DFT results

At the DFT (PBEsol) level, θ-TaN (partner: Ni(111), face: (1 0 0)) shows a work of adhesion to Ni(111) by PBEsol of 5.81 J/m² and a wetting ratio with Ni(111) by PBEsol of 1.25.